Simulation summary

r2SCAN gives monoclinic AcB₃O₆ [C2/c] a cell volume (40 atoms) of 447.2 Å³.
LDA gives tetragonal GeOS [P4/nmm] a conventional cell volume of 78.04 Å³ and a number of formula units Z of 2.
r2SCAN+rVV10 gives orthorhombic NbInTe₃ [Amm2] a unit cell volume (150 atoms) of 4240 Å³.
PBE predicts that TiWRuAg [P4mm] has a cell volume of 64.97 Å³, a number of atoms in the cell of 4 and a volume per atom of 16.24 Å³.
r2SCAN predicts that rhombohedral Sn₃HfS₈ [R3̄m] has a unit cell volume (hexagonal axes) of 848.8 Å³ and a number of formula units Z of 3.
PBEsol gives cubic titanium carbide a cell volume of 79.11 Å³ and a number of formula units Z of 4.
r2SCAN predicts that RbCu2PaS4 [C2/m] has a cell volume of 388.6 Å³ and a number of atoms in the cell of 16.
r2SCAN predicts that half-Heusler SnAuY has a cell volume of 300.5 Å³ and a number of formula units Z of 4.
HSE06 gives CaRh3Sn2 [P6/mmm] a conventional cell volume of 118.0 Å³, a number of formula units Z of 1 and a volume per atom of 19.67 Å³.
optPBE-vdW predicts that tetragonal Al₃Mn₂Ir [P4/mmm] has a volume of the conventional unit cell (6 atoms) of 79.00 Å³.
r2SCAN+rVV10 predicts that monoclinic hydrogen hexatitanate [C2/m] has a conventional cell volume (Z = 2) of 501.9 Å³.
MACE-MPA-0+D3(BJ) (machine-learned potential) gives AlOCl [Pca21] a unit cell volume (Z = 4) of 243.7 Å³.
rSCAN predicts that tetragonal MgNaRbCl₄ [I4mm] has a unit cell volume (Z = 2) of 372.5 Å³ and a volume per atom of 26.61 Å³.
r2SCAN0 predicts that MgSr2Sb2 [P-3m1] has a volume of the conventional unit cell of 172.5 Å³ and a number of atoms in the cell of 5.
r2SCAN predicts that monoclinic PdPtTe₄ [P2₁/c] has a conventional cell volume (Z = 2) of 295.6 Å³.
PBEsol gives hexagonal Zn₆Y₂Ge₃ [P6̄2m] a unit cell volume (11 atoms) of 191.2 Å³.
MACE-MPA-0 (machine-learned potential) gives rhombohedral HgPbSTe [R3m] a volume of the conventional unit cell (hexagonal axes) of 433.4 Å³ and a number of atoms in the cell of 12.
r2SCAN+rVV10 predicts that monoclinic SiH [P2₁/m] has a cell volume (8 atoms) of 113.8 Å³.
HSE06 predicts that monoclinic InBiO₄ [P2/c] has a volume of the conventional unit cell of 155.3 Å³ and a number of atoms in the cell of 12.
r2SCAN gives Ti2Rh3 [I4/mmm] a volume of the unit cell of 146.6 Å³, a number of formula units Z of 2 and a volume per atom of 14.66 Å³.
r2SCAN+SOC gives TiRuIrAl [F-43m] a unit cell volume (Z = 4) of 222.6 Å³.
r2SCAN+rVV10 gives monoclinic IrLa₄PS₂ [P2/m] a volume of the conventional unit cell of 211.8 Å³ and a number of formula units Z of 1.
r2SCAN predicts that monoclinic Hg₃Sr₃Sb₄ [P2/m] has a volume of the unit cell (20 atoms) of 676.2 Å³ and a volume per atom of 33.81 Å³.
r2SCAN gives orthorhombic Ru₂LaSiC [Cmcm] a volume of the conventional unit cell (20 atoms) of 321.2 Å³.
r2SCAN gives CsAu3 [R-3m] a volume of the conventional unit cell (hexagonal axes, Z = 3) of 375.2 Å³.
r2SCAN+U gives monoclinic Mn₂OF₂ [C2/c] a volume of the conventional unit cell (Z = 4) of 251.6 Å³.
MACE-MPA-0 (machine-learned potential) predicts that hexagonal ZnGaNi₂ [P6₃/mmc] has a cell volume of 106.0 Å³, a number of atoms in the cell of 8 and a volume per atom of 13.25 Å³.
PBEsol gives monoclinic Sn₂Cu₃Co₃ [Pm] a unit cell volume of 102.7 Å³, a number of atoms in the cell of 8 and a volume per atom of 12.84 Å³.
HSE06 gives tetragonal MgKP [P4/nmm] a volume of the conventional unit cell of 149.6 Å³ and a number of atoms in the cell of 6.
MEAM (force field) predicts that trigonal MnCo₂Fe₃ [P3̄m1] has a cell volume of 70.25 Å³ and a number of formula units Z of 1.
revTPSS predicts that trigonal CuCa₂BaSi₂O₈ [P3̄m1] has a cell volume (Z = 1) of 175.3 Å³ and a volume per atom of 12.52 Å³.
HSE06 predicts that orthorhombic CuLi₇ [Cmmm] (remark: doubtful: it relaxed to a cell whose proportions differ from the given one's by over 8%) has a cell volume of 290.6 Å³, a number of atoms in the cell of 16 and a volume per atom of 18.16 Å³.